formula & space group & case & functional & result \\
\hline
InRuNb6 & Pm-3 & - & r2SCAN & hull distance 14 meV atom⁻¹; cohesion energy 6.06 eV per atom; electronic density of states at the Fermi level N(E_F) 0.72 per eV per atom; band value of the electronic specific heat coefficient 13.60 mJ/(mol K²); density 9.04 g/cm^3 \\
NiLa2N3 & Immm & - & r2SCAN & hull distance 23 meV atom⁻¹; cohesion energy 5.50 eV per atom; electronic density of states at the Fermi level N(E_F) 0.23 per eV per atom; band value of the electronic specific heat coefficient 3.30 mJ/(mol K²); density 7.12 g/cm^3 \\
Ti5NbFe4 & P4/mmm & - & r2SCAN & hull distance 22 meV atom⁻¹; cohesion energy 5.01 eV per atom; electronic density of states at the Fermi level N(E_F) 0.35 per eV per atom; band value of the electronic specific heat coefficient 8.3 mJ/(mol K²); density 6.75 g/cm^3 \\
Sc3CoPt2 & P4/mmm & +1.5% biaxial strain in the (001) plane & PBEsol+DMFT & electronic specific heat coefficient C_el/T 17.556 mJ/(mol K²) \\
Ga2CuPd4Mn & P4/mmm & - & r2SCAN & hull distance 18 meV atom⁻¹; cohesion energy 4.18 eV per atom; electronic density of states at the Fermi level N(E_F) 0.34 per eV per atom; band value of the electronic specific heat coefficient 6.40 mJ/(mol K²); density 10.02 g/cm^3 \\
Al4Pt3PdCa2 & P-4m2 & - & r2SCAN & hull distance 0.0 meV atom⁻¹; cohesion energy 5.02 eV per atom; electronic density of states at the Fermi level N(E_F) 0.44 per eV per atom; band value of the electronic specific heat coefficient 10.4 mJ/(mol K²); density 7.81 g/cm^3; SOC-corrected formation energy -1.039 eV per atom \\
Pd3In7(s) & - & - & r2SCAN & relative volume of formation -6.39 %; formation energy relative to the pure elements -447.7 kJ/mol; reaction energy for formation from competing phases -41.6 kJ/mol; Young's modulus 122.300 GPa; bulk modulus of elasticity 86.8 GPa; G 48.3 GPa \\
Ga3Ir4Y2Ge & P-4m2 & - & r2SCAN & hull distance 39 meV atom⁻¹; cohesion energy 5.71 eV per atom; electronic density of states at the Fermi level N(E_F) 0.47 per eV per atom; band value of the electronic specific heat coefficient 11.1 mJ/(mol K²); density 11.37 g/cm^3; SOC-corrected formation energy -0.780 eV per atom \\